DFT results

## K$_{2}$NpS$_{3}$ (C2/m)
r2SCAN+rVV10 results
size of the spin moment per neptunium atom with spin-orbit interaction included: 2.79 μB

## Rb2ThPuSe4 (P2/m)
r2SCAN+rVV10 results
size of the spin moment per plutonium atom with spin-orbit interaction included: 5.01 μB

## K$_{4}$Y$_{3}$NpS$_{8}$ (R$\bar{3}$m)
r2SCAN+rVV10 results
size of the spin moment per neptunium atom with spin-orbit interaction included: 3.49 μB
total spin moment (SOC included): 3.86 μB per formula unit

## Zr$_{3}$TcHg$_{2}$ (P4/mmm)
r²SCAN results
size of the spin moment per zirconium atom with spin-orbit interaction included: 0.00 μB

## LiYbW$_{2}$O$_{8}$ (P2/c)
r²SCAN results
size of the spin moment per ytterbium atom with spin-orbit interaction included: 0.86 μB

## V$_{4}$CoIr$_{5}$ (P4/mmm)
r²SCAN results
size of the spin moment per vanadium atom with spin-orbit interaction included: 0.12 μB
size of the spin moment per cobalt atom with spin-orbit interaction included: 2.16 μB
total spin moment (SOC included): 2.46 μB per formula unit

## MnICl3 (P21/c)
r2SCAN+U+rVV10 results
size of the spin moment per manganese atom with spin-orbit interaction included: 3.93 μB

## Np2N (P-3m1)
r²SCAN results
size of the spin moment per neptunium atom with spin-orbit interaction included: 0.00 μB

## MnPtO$_{4}$ (I4$_{1}$md)
r2SCAN+U results
size of the spin moment per manganese atom with spin-orbit interaction included: 2.55 μB

## FrMn$_{2}$F$_{6}$ (Fd$\bar{3}$m)
r2SCAN+U results
size of the spin moment per manganese atom with spin-orbit interaction included: 3.87 μB
total spin moment (SOC included): 9.00 μB per formula unit

## Ta$_{3}$VRu$_{4}$ (Pmmm)
r²SCAN results
size of the spin moment per vanadium atom with spin-orbit interaction included: 1.74 μB

## HfTiMoCo (P4mm)
r²SCAN results
size of the spin moment per titanium atom with spin-orbit interaction included: 0.24 μB
size of the spin moment per cobalt atom with spin-orbit interaction included: 1.28 μB

## Tl$_{4}$NpF$_{10}$ (C2/m)
r²SCAN results
size of the spin moment per neptunium atom with spin-orbit interaction included: 2.21 μB

## K2TcI4Br2 (C2/m)
r2SCAN+rVV10 results
size of the spin moment per technetium atom with spin-orbit interaction included: 2.20 μB

## VNi$_{4}$Ir (C2/m)
r²SCAN results
size of the spin moment per vanadium atom with spin-orbit interaction included: 0.25 μB
size of the spin moment per nickel atom with spin-orbit interaction included: 0.15 μB
size of the spin moment per iridium atom with spin-orbit interaction included: 0.17 μB
total spin moment (SOC included): 0.43 μB per formula unit

## AmSiF$_{7}$ (P2$_{1}$)
r²SCAN results
size of the spin moment per americium atom with spin-orbit interaction included: 5.23 μB
total spin moment (SOC included): 5.84 μB per formula unit

## Fr5PuO6 (C2/m)
r2SCAN+U results
size of the spin moment per plutonium atom with spin-orbit interaction included: 1.19 μB
total spin moment (SOC included): 0.97 μB per formula unit

## Yb2CrH6 (Fm-3m)
r²SCAN results
size of the spin moment per ytterbium atom with spin-orbit interaction included: 0.23 μB
size of the spin moment per chromium atom with spin-orbit interaction included: 1.04 μB
total spin moment (SOC included): 1.83 μB per formula unit

## Ce$_{2}$AuP$_{2}$O (P$\bar{1}$)
r²SCAN results
size of the spin moment per cerium atom with spin-orbit interaction included: 0.89 μB
total spin moment (SOC included): 1.98 μB per formula unit

## Tl3RhF7 (P1)
r2SCAN+rVV10 results
size of the spin moment per rhodium atom with spin-orbit interaction included: 0.49 μB

## PuFeH$_{5}$ (Immm)
r²SCAN results
size of the spin moment per plutonium atom with spin-orbit interaction included: 4.05 μB
size of the spin moment per iron atom with spin-orbit interaction included: 0.35 μB
total spin moment (SOC included): 4.23 μB per formula unit

## Na$_{3}$Li$_{2}$UO$_{6}$ (C2/m)
r²SCAN results
size of the spin moment per oxygen atom with spin-orbit interaction included: 0.12 μB
total spin moment (SOC included): 0.85 μB per formula unit

## PdPt3Ag2 (P-3m1)
r²SCAN results
size of the spin moment per palladium atom with spin-orbit interaction included: 0.40 μB
total spin moment (SOC included): 0.69 μB per formula unit

## NaPuWO$_{4}$(SO$_{4}$) (I$\bar{4}$)
r²SCAN results
size of the spin moment per plutonium atom with spin-orbit interaction included: 4.28 μB
total spin moment (SOC included): 4.84 μB per formula unit